According to r²SCAN+rVV10, Ni2Ge [No. 194] has a volume of the conventional unit cell of 68.34 Å³ and a number of atoms in the cell of 6.
At the r²SCAN+rVV10 level, NaAl2Se3I [No. 8] shows a volume of the conventional unit cell of 409.8 Å³ and a number of atoms in the cell of 14.